Calculated properties

[DFT-r2SCAN] NbVPd2 (space group P4/mmm): real permittivity ε′ at 633 nm = -7.9, Im(ε) at 633 nm = 23
[DFT-r2SCAN] GaNi₂La₂ (space group P4/mbm, No. 127): DOS at the Fermi level = 0.69 per eV per atom